Calculations on Cu3Mo2O10H2 in P-1 with r2SCAN+U with independent particles and r2SCAN+U's gap, at long wavelengths yield a long-wave birefringence by independent particles of 0.094 and a long-wave refractive index by independent particles of 2.10. As measured, Cu3Mo2O10H2 (lindgrenite, P21/c) has a refractive index of 2.002 (at 589 nm).